HSE06 run on BeBC3N3 (space group R3m) finished: calculated direct gap E_g^dir = 3.39 eV
HSE06 run on TaO2Cl2 (space group Cccm) finished: calculated direct gap E_g^dir = 2.26 eV
HSE06 run on potassium peroxydicarbonate (KCO3) (space group P21/c) finished: calculated direct gap E_g^dir = 6.50 eV
HSE06+D3 run on zinc phosphorus triselenide (Zn2P2Se6) (space group R-3) finished: calculated direct gap E_g^dir = 2.64 eV, ρ = 5.14 g/cm^3
HSE06 run on Mg2C2AsN3 (space group C2) finished: calculated direct gap E_g^dir = 3.07 eV
HSE06 run on K8(O2)(PO4)2 (space group C2/m) finished: calculated direct gap E_g^dir = 4.01 eV
HSE06 run on LiY3SiSe7 (space group P63) finished: calculated direct gap E_g^dir = 2.90 eV
HSE06 run on hafnium triselenide (HfSe3) (space group P21/m) finished: calculated direct gap E_g^dir = 1.30 eV, calculated electronic band gap E_g with SOC included = 0.81 eV; vs experiment: optical gap 1.02 eV (ZrSe3 type, diffuse reflectance spectroscopy)
HSE06 run on NaBa2CuO4 (space group I4/mmm) finished: calculated direct gap E_g^dir = 2.64 eV
r2SCAN+U run on NiFe5O8 (space group P2/m) finished: calculated direct gap E_g^dir = 0.92 eV
HSE06 run on KAgPtO2 (space group Cmcm) finished: calculated direct gap E_g^dir = 2.46 eV, ρ = 7.43 g/cm^3
HSE06 run on As4Se6 (space group Fd-3m) finished: calculated direct gap E_g^dir = 2.10 eV; vs experiment: As4Se6 (phase not stated): smallest direct gap 2.0 eV (single crystal, 300 K, optical absorption)